{"compound": "AlRh5Sc2B2", "space_group": "No. 127", "method": "r²SCAN with spin–orbit coupling", "remark": "The undoped crystal's own electrons and holes change the coefficient by 10 μV/K or more up to 10²¹ per cm³ at 300 K, up to 10²¹ at 600 K and up to 10²¹ at 900 K, and the second set's often at heavier doping and lower temperature too. Those values hang on the overlap, and on giving electrons and holes the same relaxation time. r2SCAN can close a real gap. HSE06 gives these bands no gap", "undoped Seebeck coefficient with scattering by density of states (300 K) [μV/K]": -3, "undoped Seebeck coefficient with scattering by density of states (600 K) [μV/K]": -16, "undoped Seebeck coefficient with scattering by density of states (900 K) [μV/K]": -20}